First-principles data

At the r2SCAN+rVV10 level, Xe (111) (Fm-3m) on top of Ca<sub>3</sub>SiO (110) (Pnma) shows a W<sub>sep</sub> of 0.11 J/m², a minimum atom–atom distance between film and substrate of 3.69 Å and an interfacial dipole energy of -0.62 eV.

According to r2SCAN+rVV10, Bi<sub>2</sub>Se<sub>3</sub> (0001) (R-3m) on top of Li<sub>2</sub>CeN<sub>2</sub> (0001) (P-3m1) has a W<sub>sep</sub> of 0.48 J/m² and a minimum atom–atom distance between film and substrate of 2.53 Å.

According to r2SCAN+rVV10, Nb<sub>2</sub>AlC (0001) (P6<sub>3</sub>/mmc) on top of Sb<sub>2</sub>Te<sub>3</sub> (0001) (R-3m) (remark: this method failed a lab check: work of separation) has a W<sub>sep</sub> of 1.95 J/m².

At the r2SCAN+rVV10 level, HoNiSb (110) (F-43m) on top of Si (110) (Fd-3m) shows a W<sub>sep</sub> of 2.24 J/m², a minimum atom–atom distance between film and substrate of 2.28 Å and an interfacial dipole energy of -1.35 eV.

According to r2SCAN+rVV10, sinoite-structured Si<sub>2</sub>N<sub>2</sub>O (110) with an Ag (001) overlayer (remark: this method failed its lab check) has a W<sub>sep</sub> of 1.18 J/m², an adhesion energy W<sub>ad</sub> (capped at twice the metal's surface energy) of 1.18 J/m² and a Young contact angle θ<sub>Y</sub> of 95 deg.

According to r2SCAN+rVV10, P63/mcm Hf5Si3(0001) on P63/mmc InSe(0001) (remark: this method failed a lab check: work of separation) has a W<sub>sep</sub> of 2.24 J/m².

At the r2SCAN+rVV10 level, Y<sub>3</sub>TaO<sub>7</sub> (110) (C222<sub>1</sub>) on top of CeO<sub>2</sub> (111) (Fm-3m) shows a W<sub>sep</sub> of 2.31 J/m², a minimum atom–atom distance between film and substrate of 2.18 Å and an interfacial dipole energy of -0.52 eV.

At the r2SCAN+rVV10 level, Cu<sub>3</sub>Au (100) (Pm-3m) on top of Cu (100) (Fm-3m), coincidence cell 3 shows a W<sub>sep</sub> of 4.22 J/m², a minimum atom–atom distance between film and substrate of 2.50 Å and a contact potential difference V<sub>CPD</sub> of 0.0315 eV.

At the r2SCAN+rVV10 level, lithium niobate-structured LiNbO<sub>3</sub> (11−20) with a Ta (110) overlayer (remark: this method failed its lab check) shows a W<sub>sep</sub> of 2.76 J/m², an adhesion energy W<sub>ad</sub> (capped at twice the metal's surface energy) of 2.76 J/m² and a Young contact angle θ<sub>Y</sub> of 92 deg.

At the r2SCAN+rVV10 level, Ag(111) on MoB(112) (α-MoB structure) shows a W<sub>sep</sub> of 2.48 J/m², an adhesion energy W<sub>ad</sub> (capped at twice the metal's surface energy) of 2.48 J/m², a Young contact angle θ<sub>Y</sub> of 0 deg and an interface distance d<sub>int</sub> of 2.02 Å.

According to r2SCAN+rVV10, R-3m Bi(0001) on Fm-3m Na2O(111) (remark: this method failed a lab check: work of separation) has a W<sub>sep</sub> of 0.29 J/m².

According to r2SCAN+rVV10, BaNb<sub>4</sub>O<sub>6</sub> (001) (P4/mmm) on top of Cu<sub>15</sub>Si<sub>4</sub> (100) (I-43d) has a W<sub>sep</sub> of 1.37 J/m², a minimum atom–atom distance between film and substrate of 1.79 Å and a contact potential difference V<sub>CPD</sub> of -1.32 eV.